Computed values

ZnNb2Te4 [#216] by r2SCAN+rVV10 -> conventional cell volume 1525 Å³, number of formula units Z 8, volume per atom 27.23 Å³